Q: What does r2SCAN meta-GGA give for interstitial N in TaV3C (Pnma)?
A: The binding energy for single-N insertion is 2.56 eV, the ΔV$_{rel}$(N_i) is 4.9 Å³ and the difference in total cell magnetic moment (with minus without one interstitial N atom) is 0.00 μ_B.